Computed values

LaBr3 in Cmcm by SevenNet-l3i5+D3(BJ) (machine-learned potential) -> highest zone-center phonon frequency of the computed cell 157.5 cm⁻¹
Mg2Zn2Se3Te in Cm by DFT (r2SCAN) -> highest zone-center phonon frequency of the computed cell 309.1 cm⁻¹, energy relative to the composition-weighted average of Zn4Se3Te and Mg4Se3Te in their Cm forms 38.42 meV per atom